Calculated properties

With HSE06+SOC, we obtain for free carriers (electrons) in MgBeS2 (#122) a highest power factor over relaxation time (with a coefficient of at least 100 microvolt per K, 300 K) of 2.7 ×10¹⁰ W/(m K² s), a highest power factor over relaxation time (with a coefficient of at least 100 microvolt per K, 600 K) of 7.5 ×10¹⁰ W/(m K² s) and a highest power factor over relaxation time (with a coefficient of at least 100 microvolt per K, 900 K) of 23 ×10¹⁰ W/(m K² s).

Calculations on holes in C5H5N2NaO4 (P-1) with r2SCAN+SOC yield a highest power factor over relaxation time (300 K) of 4.3 ×10¹⁰ W/(m K² s), a highest power factor over relaxation time (600 K) of 7.4 ×10¹⁰ W/(m K² s) and a highest power factor over relaxation time (900 K) of 9.7 ×10¹⁰ W/(m K² s).